Computed values

We ran DFT (r2SCAN) on Cu2TiO4 [Imma] and found that its states at Fermi level is 0.214 per eV per atom.